formula & symmetry & system & functional & remark & result \\
\hline
AlInO8W2 & P-3m1 & - & r2SCAN+U & - & formation energy -2.26 eV per atom \\
Ga2GeNi3 & C2/m & - & DFT-r2SCAN & the magnetic order is undecided & largest atomic moment 0.23 μB; magnetisation 0.00 T; size of the spin polarisation at Fermi level 0.00 %; lead of parallel spins over the best other order -2 meV per magnetic atom \\
2H-molybdenum diselenide & P63/mmc & Br_Se center, growth conditions most conducive to defect formation & r2SCAN+rVV10 with HSE06 band edges & The perfect crystal gains by a distortion that a defect or a carrier set off in another calculation, so it is probably unstable at 0 K, and these numbers are for the undistorted form & formation energy with Fermi level at valence band top (charge +1) 0.47 eV; formation energy with Fermi level at valence band top (charge 0) 1.43 eV; formation energy with Fermi level at valence band top (charge -1) 2.80 eV \\
Br2PbY2 & R-3m & - & r2SCAN+rVV10 & - & energy above hull 22 meV/atom; cohesive energy 4.43 eV/atom; density 5.77 g/cm³; formation energy with spin-orbit coupling -1.493 eV/atom \\